DFT results

| formula | symmetry | method | CIELAB lightness | a* (CIELAB colour) | CIE 1976 b* coordinate | C*ab |
|---|---|---|---|---|---|---|
| CaCuSi | P6₃/mmc, hexagonal | r2SCAN | 85 | -5 | 1 | 5 |